Computed values

UPtAsH in P3m1, trigonal by r2SCAN meta-GGA -> total spin moment 0.00 μB/formula unit
Na3MnNp2Se6 in C2/m by r2SCAN+rVV10 -> net magnetic moment 12.0 μB per formula unit
Co2CuSnGe in Pmma, orthorhombic by DFT (PBEsol) (remark: the magnetic order is undecided) -> net magnetic moment 0.58 μB/formula unit
SrZnVO4 in I4mm by HSE06 hybrid DFT (remark: another spin order may be lower) -> magnetic moment per formula unit 1.00 μB
La2FeAlO6 in P4/mmm, tetragonal by DFT (PBE) (remark: doubtful; another spin order may be lower) -> total magnetic moment 1.27 μB/formula unit
Fr2OsO2F4 in C2/m, monoclinic by r2SCAN meta-GGA -> magnetic moment per formula unit 0.00 μB
rhombohedral lanthanum manganese oxide by HISS -> net magnetic moment 4.0 μB per formula unit
Zn2CoF6 in R3 by r2SCAN+U -> net magnetic moment 0.00 μB per formula unit
Ni2PtCo in P4/mmm, tetragonal by SOGGA -> magnetic moment 3.64 μB per formula unit
K2VS2F in P-3m1, trigonal by r2SCAN meta-GGA (remark: the magnetic order is undecided) -> total magnetic moment 2.00 μB/formula unit
Ca2MoCu in Pmc2_1, orthorhombic by r2SCAN meta-GGA -> total spin moment 0.00 μB per formula unit
Tb2PdSb4 in P-4m2 by r2SCAN meta-GGA (remark: 4f moments left out) -> magnetic moment 0.00 μB/formula unit
W3Mn3C in P4/mmm by r2SCAN meta-GGA -> net moment 5.54 μB/formula unit
selenospinel CuRh2Se4 by r2SCAN meta-GGA -> net moment per formula unit 0.00 μB
Pt2CrO6 in P2_1/c, monoclinic by r2SCAN+U -> net magnetic moment 2.00 μB/formula unit
GdMg2MnH8 in P-3m1 by r2SCAN meta-GGA -> net magnetic moment per f.u. 7.00 Bohr magnetons
Rh2TaGa in Fm-3m, cubic by DFT (PBEsol) -> net magnetic moment 0.00 μB per formula unit
Hf2MnAu9 in P4/mmm, tetragonal by r2SCAN meta-GGA (remark: another spin order may be lower) -> net magnetic moment 4.82 μB per formula unit
ThRhSb in F-43m, cubic by optB86b-vdW -> net moment per formula unit 0.00 μB
RbNpS2 in P6_3/mmc, hexagonal by r2SCAN+rVV10 -> net moment per formula unit 4.0 μB
BiHfTaO6 in Pna2_1, orthorhombic by r2SCAN meta-GGA -> total spin moment 0.00 μB/formula unit
Na2LiCuTe2 in R3m, rhombohedral by r2SCAN meta-GGA -> total spin moment per formula unit 0.00 μB
AuBe5-type ZrNi5 in F-43m, cubic by DFT (PBEsol) -> magnetic moment 0.4 μB/formula unit
YCoW2O8 in P-1, triclinic by r2SCAN+U (remark: the magnetic order is undecided) -> net moment 2.00 μB/formula unit
MnS6F2 in C2/m, monoclinic by M11 (remark: other calculations of this phase find no net moment) -> net magnetic moment per f.u. 5.00 Bohr magnetons
Sc2MnCuC in P4/mmm, tetragonal by PBEsol+SOC (remark: not the ground state) -> total magnetic moment 1.32 μB per formula unit
PaInBi2 in P4/mmm, tetragonal by r2SCAN+rVV10 -> magnetic moment per formula unit 0.00 μB
RbCuSb2Te4 in Cmcm, orthorhombic by r2SCAN+rVV10 -> magnetic moment 0.00 μB per formula unit
La3O4 in P-31m by r2SCAN meta-GGA -> total spin moment 0.00 μB per formula unit
CrRh2 in Cmcm, orthorhombic by r2SCAN meta-GGA -> magnetic moment 0.00 μB/formula unit
Al2Si8C7N3 in P-4m2 by r2SCAN meta-GGA -> magnetic moment per formula unit 0.00 μB
Li3Mg2In3 in P-4m2, tetragonal by r2SCAN meta-GGA -> magnetic moment 0.00 μB/formula unit